| formula | space group | functional | result |
|---|---|---|---|
| orthorhombic lanthanum indium silicide La2InSi2 | Pbam | DFT-r2SCAN | elastic constant (C11) 84.3 GPa; elastic constant (C12) 38.0 GPa; elastic constant (C13) 48.2 GPa; elastic constant (C22) 106 GPa; elastic constant (C23) 54.0 GPa; elastic constant (C33) 116 GPa |
| orthorhombic Ba2Ag3In2 intermetallic | Cmcm | DFT-r2SCAN | elastic constant (C44) 14.7 GPa; elastic constant (C55) 30.1 GPa; elastic constant (C66) 9.1 GPa |